We ran PBE on Hf$_{2}$ZrC$_{2}$N (P$\bar{3}$m1) and found that its volume is 13 Å³/atom.
When cubic BaPbO$_{3}$ is calculated with r2SCAN, the formation energy is -1.9 eV/atom.
When BaFe$_{2}$O$_{4}$ (F$\bar{4}$3m) is calculated with r²SCAN+U, the density is 3.52 g/cm³. Measurements on BaFe2O4 (hexagonal, P63/mmc) find a density of 4.78 g/cm³ (298 K, X-ray).
We ran PBE on Hf2Nb (P-3m1) and found that its density of states within about 0.2 eV of the Fermi level is 0.966 states/eV per atom.
When LiSnSb (F$\bar{4}$3m) (wavelength: 250, thickness: 10) is calculated with r2SCAN, the least plasma energy over polarisations is 2.91 eV, the energy of the lowest plasmon is 4.69 eV, the width of the clear window above the lowest plasmon is 0.00 eV, the reflectance at 250 nm is 22 %, the plasmonic quality −ε1/ε2 at 250 nm is 0.00 and the lightness L* is 95.
When Li$_{2}$ZrN$_{2}$ (P$\bar{3}$m1) (+1.6% biaxial strain in the (0001) plane, other dimensions held) is calculated with GW (G0W0 from PBEsol), the calculated band gap is 2.7 eV.
When ReNi (Pmma) is calculated with PBE, the formation energy is 0.0 eV/atom.
When GaAsO$_{4}$ (P$\bar{4}$2$_{1}$m) is calculated with r2SCAN, the calculated band gap is 1.5 eV.